Simulation summary

A15 Zr₃Au, (100) surface plane; r2SCAN+rVV10; surface energy γ 2.11 J/m^2
YSc₂N (R-3m), (11-20) surface plane, 4.9 Å slab; DFT-LDA (remark: doubtful: it includes the strain energy of another functional's geometry); surface energy γ 1.70 J/m^2
TiCuGe (Pnma), (013) surface plane; r2SCAN+rVV10; surface energy γ 2.00 J/m^2
Ca₇PbCu₈O₁₆ (P4/mmm), (112) surface plane; r²SCAN; surface energy γ 1.22 J/m^2
Ga26SbN27 (Fm-3m), (110) surface; r²SCAN (remark: may be polar); surface energy γ 1.23 J/m^2
Rb2O2 (Immm), (013) surface; r²SCAN; surface energy γ 0.27 J/m^2
Li₃Zr₃Se₄S₂ (Fddd), (001) surface plane; r²SCAN; surface energy γ 0.37 J/m^2
MgPd₂As (Pnma), (001) surface plane, 11.2 Å slab; HSE (remark: doubtful: it includes the strain energy of another functional's geometry); surface energy γ 1.02 J/m^2
Sc2SeS2 (Fddd), (012) surface; r²SCAN; surface energy γ 0.63 J/m^2
bazirite (barium zirconium silicate), (10-11) surface plane; r²SCAN; surface energy γ 1.50 J/m^2
ordered Hf₀.₈₇₅Ti₀.₁₂₅O₂ (P-1), (01-2) surface plane; r²SCAN; surface energy γ 1.46 J/m^2
RbK3Si4 (P-43n), (210) surface; r²SCAN; surface energy γ 0.31 J/m^2